Calculated properties

Formula  Space group  Theory  Result
PbC<sub>12</sub>N<sub>4</sub>H<sub>10</sub>Br<sub>2</sub>  P-1, #2  r2SCAN+rVV10  second-order elastic constant C<sub>45</sub> -6.0 GPa; second-order elastic constant C<sub>46</sub> 5.6 GPa; second-order elastic constant C<sub>56</sub> -1.0 GPa
B<sub>3</sub>LiS<sub>6</sub>Sr  Cc, #9  r2SCAN  second-order elastic constant C<sub>11</sub> 62.3 GPa; second-order elastic constant C<sub>12</sub> 22.9 GPa; second-order elastic constant C<sub>13</sub> 16.3 GPa; second-order elastic constant C<sub>22</sub> 54.4 GPa; second-order elastic constant C<sub>23</sub> 15.6 GPa; second-order elastic constant C<sub>33</sub> 27.2 GPa
Mo<sub>2</sub>V<sub>13</sub>  P-1, #2  r2SCAN  second-order elastic constant C<sub>45</sub> -1.4 GPa; second-order elastic constant C<sub>46</sub> -10.6 GPa; second-order elastic constant C<sub>56</sub> -0.9 GPa
Zr2V3Pt  P63/mmc  r2SCAN  second-order elastic constant C<sub>11</sub> 225 GPa; second-order elastic constant C<sub>12</sub> 103 GPa; second-order elastic constant C<sub>13</sub> 118 GPa; second-order elastic constant C<sub>33</sub> 303 GPa; second-order elastic constant C<sub>44</sub> 77.5 GPa
OP<sub>2</sub>Sr<sub>4</sub>  Cmce, #64  r2SCAN+rVV10  second-order elastic constant C<sub>11</sub> 102 GPa; second-order elastic constant C<sub>12</sub> 26.1 GPa; second-order elastic constant C<sub>13</sub> 39.3 GPa; second-order elastic constant C<sub>22</sub> 101 GPa; second-order elastic constant C<sub>23</sub> 43.0 GPa; second-order elastic constant C<sub>33</sub> 69.4 GPa
Al<sub>8</sub>Mn<sub>4</sub>Sc  I4/mmm, #139  r2SCAN  second-order elastic constant C<sub>11</sub> 243 GPa; second-order elastic constant C<sub>12</sub> 31.0 GPa; second-order elastic constant C<sub>13</sub> 34.4 GPa; second-order elastic constant C<sub>33</sub> 205 GPa; second-order elastic constant C<sub>44</sub> 76.3 GPa; second-order elastic constant C<sub>66</sub> 76.7 GPa
CaIn<sub>2</sub>Ni<sub>4</sub>Y  Pmm2, #25  r2SCAN  second-order elastic constant C<sub>44</sub> 19.3 GPa; second-order elastic constant C<sub>55</sub> 51.5 GPa; second-order elastic constant C<sub>66</sub> 72.7 GPa
HInO<sub>2</sub>  Pnnm, #58  r2SCAN  second-order elastic constant C<sub>11</sub> 274 GPa; second-order elastic constant C<sub>12</sub> 140 GPa; second-order elastic constant C<sub>13</sub> 122 GPa; second-order elastic constant C<sub>22</sub> 276 GPa; second-order elastic constant C<sub>23</sub> 113 GPa; second-order elastic constant C<sub>33</sub> 284 GPa
ClCuF<sub>10</sub>  P2<sub>1</sub>/c, #14  r2SCAN+rVV10  second-order elastic constant C<sub>46</sub> -1.8 GPa
lithium monoarsenide (LiAs)  P2<sub>1</sub>/c, #14  r2SCAN  second-order elastic constant C<sub>11</sub> 57.5 GPa; second-order elastic constant C<sub>12</sub> 24.1 GPa; second-order elastic constant C<sub>13</sub> 22.5 GPa; second-order elastic constant C<sub>22</sub> 79.7 GPa; second-order elastic constant C<sub>23</sub> 15.1 GPa; second-order elastic constant C<sub>33</sub> 55.5 GPa
AlGeMo<sub>6</sub>  Pm-3, #200  r2SCAN  second-order elastic constant C<sub>11</sub> 466 GPa; second-order elastic constant C<sub>12</sub> 133 GPa; second-order elastic constant C<sub>44</sub> 114 GPa
CaGa<sub>2</sub>Ir<sub>2</sub>Mg  P-3m1, #164  r2SCAN  second-order elastic constant C<sub>11</sub> 210 GPa; second-order elastic constant C<sub>12</sub> 87.1 GPa; second-order elastic constant C<sub>13</sub> 47.5 GPa; second-order elastic constant C<sub>33</sub> 97.8 GPa; second-order elastic constant C<sub>44</sub> 44.5 GPa; second-order elastic constant C<sub>14</sub> 21.9 GPa